Within ensemble Monte Carlo (on r2SCAN's valleys corrected by HSE06, with an input set by hand), Cs2GeSe3 in C2/m (bands: hse06, direction: fastest, kelvin: 300, field: 20, length: 50, alpha: 0.52) (remark: with an input chosen by hand, still rising where the simulation ends) is found to have an electron v_d,max of 0.33 10⁷ cm/s.
Within ensemble Monte Carlo (on r2SCAN's valleys corrected by HSE06), NaAgGa2O4 in P21 (bands: hse06, direction: fastest, kelvin: 300, field: 300, length: 50) (remark: still rising where the simulation ends) is found to have an electron v_d,max of 2.24 10⁷ cm/s.
tetragonal thallium indium diselenide in I4/mcm was studied in ensemble Monte Carlo (on r2SCAN's valleys corrected by HSE06), where its electron v_d,max equals 0.63 10⁷ cm/s, its field required for 90% of maximum electron velocity equals 70 kV/cm, its MC-simulated electron mobility μ_n along the applied field equals 68 cm²/(V s), its electron ⟨E⟩ at 100 kV/cm equals 0.484 eV, its electron ⟨v⟩ over the first 50 nm travelled at F = 100 kV/cm equals 0.75 10⁷ cm/s and its v_drift (electrons, F = 100 kV/cm) equals 0.63 10⁷ cm/s.